First-principles data

Crystal, Space group, Theory, Result
LiGaO2, Pna21, DFT-LDA, conventional cell volume 172.1 Å³; number of atoms in the cell 16; volume per atom 10.76 Å³
C₂H₇N₃O₂, "P1̄, #2", HSE06+D3, volume of the unit cell 217.3 Å³; number of formula units Z 2; volume per atom 7.760 Å³
Li₃SbS₃Te, "R3m, #160", DFT-LDA, unit cell volume (hexagonal axes) 659.8 Å³; number of formula units Z 3; volume per atom 27.49 Å³
AgPO₃, "C2/m, #12", r²SCAN+D4, unit cell volume (Z = 4) 215.6 Å³
YAg₂Al, "P6₃/mmc, #194", DFT (PBEsol), unit cell volume (8 atoms) 158.9 Å³
CoMoN2, P63mc, PET-OMat-S (machine-learned potential), unit-cell volume (Z = 2) 81.62 Å³; volume per atom 10.20 Å³
Ca₃Ni₃Si₂, "Pnma, #62", r2SCAN meta-GGA, cell volume V (32 atoms) 651.8 Å³; volume per atom 20.37 Å³
CaAu₂Ge₂, "I4/mmm, #139", HSE06 hybrid DFT, volume of the unit cell (10 atoms) 205.3 Å³
BaZnAlSi₂, "I4̄m2, #119", DFT (PBEsol), unit cell volume (Z = 2) 202.6 Å³; volume per atom 20.26 Å³
Na₂LiMoCl₆, "R3, #146", r²SCAN+U, "cell volume V (hexagonal axes, 30 atoms) 684.6 Å³; volume per atom 22.82 Å³"
RhPdZnIn, "F4̄3m, #216", r²SCAN+rVV10, volume of the unit cell (16 atoms) 241.6 Å³
Co2Pd2Ni, R3m, DFT (PBEsol), unit-cell volume (hexagonal axes) 183.9 Å³; number of formula units Z 3; volume per atom 12.26 Å³
CaPt₂GaPb, "P4/nmm, #129", MACE-MPA-0 (machine-learned potential), cell volume V 217.5 Å³; number of formula units Z 2; volume per atom 21.75 Å³
Ti4Cu3, P6/mmm, r2SCAN meta-GGA, unit cell volume (7 atoms) 100.9 Å³
HgVO₃, "P1̄, #2", rVV10, cell volume V (10 atoms) 148.6 Å³; volume per atom 14.86 Å³
WO(SO₄)₂, "P2₁/c, #14", r²SCAN+rVV10, unit cell volume 654.7 Å³; number of atoms in the cell 48